With r²SCAN, we obtain for ReB3 (space group R-3m) (+3% biaxial strain in the (0001) plane, other dimensions held) (remark: doubtful) an elastic strain energy of 32.82 meV/atom.

Calculations on Rh2B3 (space group P6_3/mmc, No. 194) with r²SCAN yield a volume of 9.7 Å³/atom.